DFT results

Sr2BiScO6 (R-3)
functional: r²SCAN
energy separation between the two highest valence bands: 0.03 eV

Mg2ZnBN3 (P63/mmc)
functional: r²SCAN
energy separation between the two highest valence bands: 0.00 eV

LaY3S6 (P21/m)
functional: r²SCAN
energy separation between the two highest valence bands: 0.37 eV

RbIF2 (R-3m)
functional: r²SCAN
energy separation between the two highest valence bands: 0.00 eV

Tl2SrHgBr6 (R3)
functional: r²SCAN+rVV10
energy separation between the two highest valence bands: 0.02 eV

RbCaNbS4 (P21/m)
functional: r²SCAN+rVV10
energy separation between the two highest valence bands: 0.07 eV

C3H4AgN3 (Pna21)
functional: r²SCAN+rVV10
energy separation between the two highest valence bands: 0.00 eV

C7H12ClNO6 (P-1)
functional: r²SCAN+rVV10
energy separation between the two highest valence bands: 0.07 eV

Tl2YAcS4 (P2/m)
functional: r²SCAN+rVV10
energy separation between the two highest valence bands: 0.61 eV

BaSr2MgSe4 (Cmcm)
functional: r²SCAN+rVV10
energy separation between the two highest valence bands: 0.04 eV

KNaSi2O5 (P21/c)
functional: r²SCAN
energy separation between the two highest valence bands: 0.00 eV

SrGeSeO6 (P-31c)
functional: r²SCAN
energy separation between the two highest valence bands: 0.00 eV

elpasolite K2NaScF6
functional: r²SCAN
energy separation between the two highest valence bands: 0.00 eV

Rb3VS4 (Pnma)
functional: r²SCAN+rVV10
energy separation between the two highest valence bands: 0.00 eV

Rb3Y3HfSe8 (R-3m)
functional: r²SCAN+rVV10
energy separation between the two highest valence bands: 0.00 eV

Sr2ScO3Br (P4/nmm)
functional: r²SCAN+rVV10
energy separation between the two highest valence bands: 0.00 eV